hcp lanthanum metal in P6_3/mmc
functional: LDA
volume of the unit cell (2 atoms): 65.14 Å³

ScIrRu2 in P4/mmm
functional: MACE-MPA-0 (machine-learned potential)
volume of the unit cell: 60.91 Å³
number of atoms in the cell: 4
volume per atom: 15.23 Å³